DFT results

Formula	Space group	System	Method	Remark	EFS(NH3 dissociation, adjacent fragments, r²SCAN) [eV]
Sc2CO	P-6m2	(10-10) slab	DFT (r2SCAN)	on the ScC side of (10−10), N next to Sc, H to C	-2.82